DFT results

As measured, PbS (Fm-3m) has a formation enthalpy of -100.4 kJ/mol (298 K).
Task: estimate the r2SCAN+rVV10 result for PbS [I4/mmm].
Answer: heat of formation -0.6 eV atom⁻¹

Q: What does r²SCAN give for Nb4SiB [P4/mcc]?
A: The reflectivity at 450 nm is 53 %, the reflectivity at 550 nm is 56 %, the reflectivity at 633 nm is 59 % and the reflectivity at 650 nm is 60 %.

Q: What does r2SCAN with HSE06 band edges give for N on S's site in LaCuS2 [P21/c] (site 4e at 0.09 0.73 0.5) (remark: further charges may be stable)?
A: The trap level E_t − E_v (+1/-1) is 0.33 eV and the trap depth E_c − E_t (+1/-1) is 1.87 eV.

Task: estimate the r2SCAN+rVV10 result for C₁₃H₁₂MnN₈ [P1̄].
Answer: principal component of the electric field gradient at the manganese site -2.10 ×10²¹ V/m², η_Q(Mn) 0.80, absolute value of the nuclear quadrupole coupling constant of manganese 16.8 MHz and highest-frequency Mn NQR line 4.58 MHz